Simulation summary

| Compound | Symmetry | Functional | Remark | Result |
|---|---|---|---|---|
| LiCuMgGeS4 | I-4 | HSE06+D3 | - | net moment 0.00 μB per formula unit |
| AcUZrO6 | P-31c | r²SCAN+U | - | magnetic moment 1.00 μB/formula unit |
| SrLa2Sc2O7 | I4/mmm | DFT-HSE06 | - | net magnetic moment per formula unit 0.00 μB |
| La2Ti3O9 | P-3m1 | DFT-r2SCAN | - | total magnetic moment 0.00 μB per formula unit |
| Rh2NbGa | I4/mmm | DFT-r2SCAN | - | net moment per formula unit 0.00 μB |
| Co2FeCu7 | Pm | AM05 | another spin order may be lower | net magnetic moment 5.49 μB per formula unit |
| ErRu2Sn | I4/mmm | DFT-HSE06 | another spin order may be lower | total spin moment 3.21 μB/formula unit |
| BaNiZnF6 | P312 | RS-DDH | another spin order may be lower | magnetic moment 2.00 μB per formula unit |
| Sr4Ti4O11 | Amm2 | vdW-DF-cx | - | magnetic moment 1.55 μB per formula unit |
| Na4Mn4PAs3 | P4mm | DFT-r2SCAN | - | net moment per formula unit 0.00 μB |
| Ba2Fe3CdAs4 | P4/nmm | DFT-PBEsol | - | magnetic moment 0.00 μB per formula unit |
| Mo4AlSe8 | F-43m | DFT-PBE | - | total magnetic moment 0.92 μB/formula unit |
| Li9Sm3Zn4 | P4/mmm | DFT-r2SCAN | 4f moments left out | net moment 0.29 μB per formula unit |
| CaPt3As | P4/nmm | DFT-r2SCAN | - | total magnetic moment 0.00 μB per formula unit |
| RbCoF4 | Cmcm | r²SCAN+U | - | net moment 0.00 μB per formula unit |
| ZnMoTeO6 | P21212 | DFT-HSE06 | - | total magnetic moment per formula unit 0.00 μB |
| Ti33Ge2Si13 | F222 | DFT-r2SCAN | - | total spin moment 0.04 μB/formula unit |
| V8O | P42/mnm | r²SCAN+rVV10 | - | total magnetic moment per formula unit 0.00 μB |
| WVMo2O8 | Pmmm | DFT-r2SCAN | another spin order may be lower | total magnetic moment per formula unit 2.74 μB |
| BaIrGe3 | I4mm | DFT-r2SCAN | - | magnetic moment 0.00 μB per formula unit |
| Cu2CoF9 | C2/m | r²SCAN+U | - | magnetic moment per formula unit 0.00 μB |
| Mg15BeNb32O96 | C2 | DFT-r2SCAN | - | net magnetic moment per formula unit 0.00 μB |
| BaMn3S4 | Ama2 | DFT-r2SCAN | - | net magnetic moment 0.00 μB/formula unit |
| Zr4InC3 | P63/mmc | DFT-r2SCAN | - | net moment 0.00 μB/formula unit |